DFT results

At the r2SCAN+rVV10 level, Ag2CdTeI2 in Pmn21 shows a unit cell volume of 414.7 Å³, a number of formula units Z of 2 and a volume per atom of 34.56 Å³.

According to CHGNet 0.3.0 (machine-learned potential), chalcopyrite-type copper indium telluride has a unit cell volume (16 atoms) of 498.8 Å³.

At the r2SCAN+rVV10 level, Sr3Y2Sb4 in P1 shows a volume of the conventional unit cell of 884.5 Å³ and a number of formula units Z of 3.

According to vdW-DF-cx, RhLiCu4 in F-43m has a volume of the conventional unit cell (24 atoms) of 300.5 Å³.

According to r²SCAN, YHfPt4Al2 in P-6m2 has a volume of the unit cell of 142.5 Å³, a number of formula units Z of 1 and a volume per atom of 17.81 Å³.

At the MACE-MPA-0 (machine-learned potential) level, B5AlN4As2 in R3 shows a unit cell volume (hexagonal axes) of 366.9 Å³ and a number of formula units Z of 3.

At the MS-PBEl level, Ta3Au in P4/mmm shows a cell volume V (4 atoms) of 69.96 Å³ and a volume per atom of 17.49 Å³.

At the r2SCAN+rVV10 level, LuSCl in Pbcn shows a conventional cell volume (36 atoms) of 1048 Å³.

At the PET-OMAD-S (machine-learned potential) level, WMn2Si in Fm-3m shows a unit cell volume of 189.0 Å³, a number of formula units Z of 4 and a volume per atom of 11.81 Å³.

According to r2SCAN+rVV10, InAsP6 in R3m has a volume of the conventional unit cell (hexagonal axes) of 461.0 Å³ and a number of formula units Z of 3.

According to r²SCAN, magnesium titanate in P4mm has a cell volume (5 atoms) of 61.94 Å³ and a volume per atom of 12.39 Å³.

At the r²SCAN level, FrRbSeO3 in P-3m1 shows a unit cell volume (12 atoms) of 280.2 Å³ and a volume per atom of 23.35 Å³.

According to PBE, GeSnSSe in P4/mmm has a conventional cell volume of 96.55 Å³ and a number of formula units Z of 1.

According to r²SCAN, SrTeH6 in C2/m has a volume of the unit cell of 333.1 Å³, a number of formula units Z of 2 and a volume per atom of 20.82 Å³.

At the PBEsol level, SrPbZr2S6 in Pmm2 shows a volume of the unit cell (10 atoms) of 249.4 Å³ and a volume per atom of 24.94 Å³.

According to PET-OMat-S (machine-learned potential), Li2ScTlS2Se2 in P1 has a cell volume of 204.8 Å³ and a number of atoms in the cell of 8.

According to vdW-DF-cx, LiSbTe2 in P-3m1 has a volume of the unit cell of 112.6 Å³ and a number of atoms in the cell of 4.

At the r2SCAN+rVV10 level, Rb2SnBr4 in Cmmm shows a unit cell volume of 606.8 Å³ and a number of formula units Z of 2.

According to HSE06+D3(BJ), SnNbMo2S8 in P-6m2 has a unit cell volume of 216.2 Å³ and a number of formula units Z of 1.

At the r2SCAN+U level, lead manganese tungstate in Fm-3m shows a cell volume V (Z = 4) of 531.6 Å³ and a volume per atom of 13.29 Å³.

At the HSE06 level, Cs3RbOBr2 in Immm shows a unit-cell volume of 588.9 Å³, a number of formula units Z of 2 and a volume per atom of 42.06 Å³.

According to LDA, Ga2B2N3P in Pmm2 has a cell volume V (Z = 1) of 104.7 Å³.

At the r²SCAN level, Hf2ZrGe2 in P4/mbm shows a unit cell volume (10 atoms) of 190.0 Å³.

At the PBE level, SnCdZn4O6 in Cm shows a volume of the unit cell (Z = 2) of 334.7 Å³.

At the optPBE-vdW level, Y5As in R-3m shows a unit cell volume (hexagonal axes, Z = 3) of 564.3 Å³.

According to HSE06, Ti2MoAl2 in C2/m has a volume of the conventional unit cell of 158.2 Å³ and a number of atoms in the cell of 10.

At the revPBE+D3 level, Mn3Sn in P63/mmc shows a conventional cell volume (Z = 2) of 110.1 Å³.

At the PET-OMat-S (machine-learned potential) level, ScAg2 in I4/mmm shows a volume of the conventional unit cell (6 atoms) of 113.9 Å³.

According to HSE06, Ag8NbP7N16 in C2 has a unit cell volume of 734.7 Å³ and a number of formula units Z of 2.

At the PET-OMat-S (machine-learned potential) level, Mg4Bi in P-3m1 shows a volume of the conventional unit cell of 127.0 Å³ and a number of formula units Z of 1.

At the r2SCAN+U level, NiPt3O4 in Fmmm shows a unit-cell volume of 395.2 Å³ and a number of atoms in the cell of 32.

According to PBEsol, Y2TaNbO8 in P2 has a cell volume V of 144.7 Å³ and a number of formula units Z of 1.